First-principles data

NaSb(PO4)2 [C2/m] / r2SCAN+rVV10 / cell volume: 295.0 Å³ / number of atoms in the cell: 24
zinc-blende niobium nitride [F4̄3m] / PET-MAD-S 1.6 (machine-learned potential) / volume of the conventional unit cell (Z = 4): 107.5 Å³
Rb₄Au₃Sb₂ [P3̄m1] / r2SCAN / volume of the conventional unit cell (Z = 1): 338.8 Å³
lonsdaleite-type tin / LAK / unit cell volume (4 atoms): 152.2 Å³
CaAgCuSi₂ [I4̄m2] / HISS / unit cell volume (10 atoms): 177.6 Å³
WHfSSe2Te [P3m1] / SCAN+rVV10 / cell volume (12 atoms): 277.0 Å³
Y₄SiGeS₂ [Cmmm] / PBEsol / unit cell volume: 356.3 Å³ / number of atoms in the cell: 16 / volume per atom: 22.27 Å³
CuNiFeKrS₄ [C2/m] / r2SCAN+rVV10 / cell volume V: 1272 Å³ / number of atoms in the cell: 64